{"compound": "Ba6IrAg3", "space_group": "P21/c", "system": "193Ir Mössbauer spectrum", "method": "r2SCAN meta-GGA", "Ir isomer shift relative to Ir metal [mm/s]": 3.28}
{"compound": "Ca6HfS8", "space_group": "Fm-3m, cubic", "method": "r2SCAN+SOC", "linear spin-splitting coefficient of the conduction band [eV Å]": 0.00}
{"compound": "(001) Ca2Co3O8 surface", "space_group": "P-1, triclinic", "system": "Ca termination above 4 O, from the bulk band edges", "method": "HSE06 hybrid DFT", "E_vac − E_VBM [eV]": 3.77}
{"compound": "ordered Sn0.875Ge0.125O2", "space_group": "Immm, orthorhombic", "method": "r2SCAN+SOC", "Seebeck coefficient Sa of the undoped material at 900 K [μV K⁻¹]": -783, "Sb (undoped, 900 K) [μV K⁻¹]": -788, "intrinsic Seebeck coefficient along the c axis at 900 K [μV K⁻¹]": -886}
{"compound": "Ca3LaPt8", "space_group": "P3m1, trigonal", "method": "r2SCAN meta-GGA", "volume per atom [A^3/atom]": 19.1}
{"compound": "Rb2Tm2ZrS6", "space_group": "C2/m", "method": "r2SCAN+rVV10", "energy separation ΔE to the next valence band [eV]": 0.00}
{"compound": "Pmn21 Cu2ZnSiS4(010) on P-3m1 BaMg2Bi2(10-11)", "method": "r2SCAN+rVV10 with HSE06 band edges", "valence band discontinuity ΔEv (positive if higher in Cu2ZnSiS4) [eV]": -2.01, "conduction band discontinuity ΔEc (positive if higher in Cu2ZnSiS4) [eV]": 0.12}
{"compound": "LaY2ScIn4", "space_group": "R-3m, rhombohedral", "method": "r2SCAN meta-GGA", "number of electrons in occupied 3d states per Sc atom": 1.8, "scandium 3d band centre (filled states only, Fermi level at zero) [eV]": -1.46, "number of electrons in occupied 5s states per In atom": 1.2, "indium 5s band centre (filled states only, Fermi level at zero) [eV]": -5.74, "number of electrons in occupied 5p states per In atom": 2.2, "indium 5p band centre (filled states only, Fermi level at zero) [eV]": -2.10}
{"compound": "Zr3Ti3CoAs2", "space_group": "P-62m, hexagonal", "method": "r2SCAN meta-GGA", "bulk modulus [GPa]": 143}
{"compound": "ordered AgGa0.5Al0.5O2", "space_group": "P-3m1, trigonal", "system": "point defect H_i", "method": "r2SCAN with HSE06 band edges", "remark": "further charges may be stable", "PL band width W(300 K) for hole capture by the -1 state [eV]": 0.40}
{"compound": "LaCoNiAs2", "space_group": "I-4m2", "method": "HISS", "magnetization M [μB per atom]": 0.31}
{"compound": "LaScZn2", "space_group": "P4/mmm, tetragonal", "method": "r2SCAN meta-GGA", "C_abs/V of a small sphere in water (400–700 nm) [μm²/μm³]": 18, "C_abs/V of a small sphere in water (700–1350 nm) [μm²/μm³]": 5.8}
{"compound": "Mn2NbV3O12", "space_group": "C2/m, monoclinic", "method": "r2SCAN+U", "number of electrons in occupied 3d states per Mn atom": 5.1, "Mn 3d-band center vs. VBM (occupied states) [eV]": -2.86, "number of electrons in occupied 4d states per Nb atom": 2.5, "Nb 4d-band center vs. VBM (occupied states) [eV]": -5.06, "number of electrons in occupied 3d states per V atom": 2.9, "V 3d-band center vs. VBM (occupied states) [eV]": -4.77}
{"compound": "NiP2O7", "space_group": "P-1, triclinic", "method": "r2SCAN+U", "nearest-neighbour bond length d(P–O) [Å]": 1.50, "nearest-neighbour bond length d(Ni–O) [Å]": 2.00}
{"compound": "Mg2TiSnO6", "space_group": "R3, rhombohedral", "system": "mobile electrons", "method": "HSE06+SOC", "thermopower S with 1e+18 carriers/cm³ at 600 K [μV K⁻¹]": -732, "thermopower S with 1e+19 carriers/cm³ at 600 K [μV K⁻¹]": -534, "thermopower S with 1e+20 carriers/cm³ at 600 K [μV K⁻¹]": -338, "thermopower S with 1e+21 carriers/cm³ at 600 K [μV K⁻¹]": -153}
{"compound": "FeSbAs", "space_group": "P21/c, monoclinic", "method": "r2SCAN meta-GGA", "Vzz(Fe) [×10²¹ V/m²]": -7.08, "electric field gradient asymmetry η at the iron nucleus": 1, "Vzz(Sb) [×10²¹ V/m²]": -24.1, "electric field gradient asymmetry η at the antimony nucleus": 0.12, "abs(CQ) for Sb [MHz]": 317, "highest Sb NQR frequency [MHz]": 94.7}
{"compound": "(21-34) HfNb3O6 surface", "space_group": "R-3, rhombohedral", "system": "HfNb3O6 termination above HfNb3O6", "method": "r2SCAN meta-GGA", "calculated surface bandgap Eg [eV]": 0.00}
{"compound": "Li2CaMoF8", "space_group": "I-4, tetragonal", "method": "r2SCAN+U", "energy above hull (E_hull) [meV per atom]": 31, "mass per unit volume [g/cm³]": 3.77}
{"compound": "zinc oxide (ZnO)", "space_group": "R3m, rhombohedral", "method": "r2SCAN meta-GGA", "remark": "signs depend on the cell's orientation", "ionic contribution to the clamped EO tensor element r33 [pm/V]": -0.63, "ionic contribution to the clamped EO tensor element r13 [pm/V]": -0.07, "ionic contribution to the clamped EO tensor element r51 [pm/V]": 0.16, "ionic contribution to the clamped EO tensor element r22 [pm/V]": -0.04}
{"compound": "Ag5Ge2O6", "space_group": "P-31m, trigonal", "method": "r2SCAN meta-GGA", "shear elastic modulus [GPa]": 48.8, "elastic modulus [GPa]": 133, "Poisson ratio (ν)": 0.36, "mass per unit volume [g/cm³]": 8.01, "modulus of hydrostatic compression [GPa]": 157, "elastic anisotropy (universal index)": 2.4}
{"compound": "cotunnite-type calcium fluoride", "system": "point defect Vac_F× (4-fold site), in the calcium-rich limit, using a cell of 24 atoms", "method": "PET-OMat-S (machine-learned potential)", "E_f [eV]": 1.18}
{"compound": "V3MnFe2", "space_group": "P4/mmm, tetragonal", "method": "r2SCAN meta-GGA", "bulk resistivity times mean free path along the axis where the product is largest [×10⁻¹⁶ Ω m²]": 14.0, "transport spin polarisation [%]": 80}
{"compound": "ytterbium diboride (YbB2)", "space_group": "P6/mmm, hexagonal", "method": "r2SCAN meta-GGA", "calculated fundamental gap including spin–orbit effects [eV]": 0.00}
{"compound": "interface of In0.375Ga0.625As0.5625Sb0.4375 with InSb0.0625As0.9375, strained to InSb0.0625As0.9375 (110)", "method": "HSE06+SOC", "conduction band discontinuity ΔEc (positive if higher in InSb0.0625As0.9375) [eV]": -0.260, "valence band discontinuity ΔEv (positive if higher in In0.375Ga0.625As0.5625Sb0.4375) [eV]": 0.312, "calculated band gap Eg of In0.375Ga0.625As0.5625Sb0.4375 [eV]": 0.155, "calculated band gap Eg of InSb0.0625As0.9375 [eV]": 0.207}
{"compound": "LaCoTeO6", "space_group": "P312, trigonal", "method": "r2SCAN+U", "remark": "without LO-TO splitting", "ω_max(Γ) [1/cm]": 721}
{"compound": "1:2 ordered perovskite Ba3MgNb2O9(0001) deposited on hexagonal MoSe2(0001)", "method": "r2SCAN+rVV10 with HSE06 band edges", "valence band discontinuity ΔEv (positive if higher in Ba3MgNb2O9) [eV]": 0.15, "conduction band discontinuity ΔEc (positive if higher in Ba3MgNb2O9) [eV]": 3.01}
{"compound": "Ba2MgSbAs", "space_group": "Cmc21, orthorhombic", "method": "r2SCAN+rVV10 shifted to the HSE06 gap", "n(0)": 2.90, "high-frequency dielectric constant ε∞": 8.41, "index of refraction n for 589 nm light": 3.71, "birefringence in the long-wavelength limit": 0.040, "refractive-index anisotropy at 589 nm": 0.234, "E_onset (direct absorption, α = 1/μm) [eV]": 1.72}
{"compound": "(11-3) La2MgSnO6 surface", "space_group": "P21/c, monoclinic", "method": "r2SCAN meta-GGA", "surface energy σ [J/m^2]": 1.28}
{"compound": "BaBiSbO6", "space_group": "P-31c, trigonal", "system": "point defect K_Ba", "method": "HSE06 hybrid DFT", "transition level (1-/1+) above Ev [eV]": 0.84, "transition level (1-/1+) below Ec [eV]": 2.52}
{"compound": "Ni3Pd2Pt3", "space_group": "C2/m, monoclinic", "method": "r2SCAN meta-GGA", "ΔEf [eV per atom]": -0.05}
{"compound": "AgAl5S8", "space_group": "F-43m", "method": "Boltzmann equation in r2SCAN+rVV10", "highest-to-lowest directional ratio of lattice thermal conductivity κl at 300 K obtained by solving the BTE with r2SCAN force constants": 1.00, "300 K lattice thermal conductivity (LTC) in the lowest-κ direction from r2SCAN Boltzmann transport calculations [W m-1 K-1]": 3.44, "average frequency-normalised phonon broadening at 300 K from r2SCAN including dispersion interactions [%]": 2.1, "average κL at 300 K (BTE, r2SCAN) [W m-1 K-1]": 3.44}
{"compound": "Sc6Ga2ON", "space_group": "Fm-3m, cubic", "method": "r2SCAN meta-GGA", "nearest-neighbour bond length d(Sc–N) [Å]": 2.16, "nearest-neighbour bond length d(Sc–O) [Å]": 2.19, "nearest-neighbour bond length d(Sc–Ga) [Å]": 3.08}